Computed values

Calculations on O vacancy in beta-Ga2O3 [C2/m] (site 4i at 0.16 0 0.61) with r²SCAN with HSE06 band edges (remark: further charges may be stable) yield an emission bandwidth at 300 K for hole capture by a center of charge 0 of 0.65 eV.
Calculations on a Ca monovacancy in wollastonite-1A (CaSiO<sub>3</sub>) (site multiplicity 2, Wyckoff letter i, coordinates 0.03, 0.25, 0.01) with r²SCAN with HSE06 band edges yield a PL band width W(300 K) for electron capture by the -1 state of 0.74 eV.
Calculations on Al incorporated on the Si sublattice in beta-Sr<sub>2</sub>SiO<sub>4</sub> [P2<sub>1</sub>/c] with HSE yield a PL band width W(300 K) for electron capture by the 0 state of 0.81 eV.
With r²SCAN with HSE06 band edges, we obtain for K incorporated on the Ba sublattice in Ba<sub>5</sub>Si<sub>2</sub>N<sub>6</sub> [P2<sub>1</sub>2<sub>1</sub>2<sub>1</sub>] (Wyckoff site 4a, x = 0.17, y = 0.74, z = 0.23) (remark: further charges may be stable) a PL band width W(300 K) for electron capture by the 0 state of 0.44 eV.
Calculations on Ru incorporated on the Cd sublattice in CdTe with HSE yield a PL band width W(300 K) for electron capture by the +1 state of 0.29 eV.
With r²SCAN with HSE06 band edges, we obtain for Ti incorporated on the Ta sublattice in LiTa<sub>3</sub>O<sub>8</sub> [C2/c] (Wyckoff site 8f, x = 0.24, y = 0.09, z = 0.75) a PL band width W(300 K) for electron capture by the 0 state of 0.73 eV.
With r²SCAN with HSE06 band edges, we obtain for Cl incorporated on the O sublattice in PbAs<sub>2</sub>O<sub>6</sub> [P-31m] (remark: further charges may be stable) an emission bandwidth at 300 K for hole capture by a center of charge -1 of 0.72 eV.
With r²SCAN with HSE06 band edges, we obtain for interstitial Li in Ga(IO3)3 [P63] (remark: further charges may be stable) an emission bandwidth at 300 K for hole capture by a center of charge 0 of 0.79 eV.
With r²SCAN+rVV10 with HSE06 band edges, we obtain for As on Se's site in BaSe2 [C2/c] an emission bandwidth at 300 K for hole capture by a center of charge -1 of 0.35 eV.
With r²SCAN+rVV10 with HSE06 band edges, we obtain for In incorporated on the Sn sublattice in Al<sub>4</sub>SnSe<sub>7</sub> [Pc] a PL band width W(300 K) for electron capture by the 0 state of 0.50 eV.
Calculations on P on Si's site in clinoenstatite (MgSiO3) [P21/c] (site 4e at 0.05 0.16 0.82) with r²SCAN with HSE06 band edges yield an emission bandwidth at 300 K for hole capture by a center of charge -1 of 0.91 eV.
With HSE, we obtain for Nb incorporated on the Zr sublattice in ZrO<sub>2</sub> [P4<sub>2</sub>/nmc] an emission bandwidth at 300 K for hole capture by a center of charge 0 of 0.68 eV.
Calculations on Cl incorporated on the S sublattice in 2H-WS<sub>2</sub> [P6<sub>3</sub>/mmc] with HSE yield an emission bandwidth at 300 K for hole capture by a center of charge 0 of 0.36 eV.
Calculations on Co incorporated on the Ga sublattice in GaAl<sub>3</sub>O<sub>6</sub> [R-3] with r²SCAN with HSE06 band edges yield a PL band width W(300 K) for electron capture by the +1 state of 0.66 eV.
With HSE, we obtain for Br incorporated on the Se sublattice in gamma-GaSe [R3m] (Wyckoff site 3a, x = 0, y = 0, z = 0.29) an emission bandwidth at 300 K for hole capture by a center of charge 0 of 0.46 eV.
Calculations on Li incorporated on the Ca sublattice in Sr<sub>5</sub>CaAl<sub>2</sub>O<sub>8</sub>F<sub>2</sub> [Fmm2] with r²SCAN with HSE06 band edges (remark: further charges may be stable) yield a PL band width W(300 K) for electron capture by the 0 state of 0.74 eV.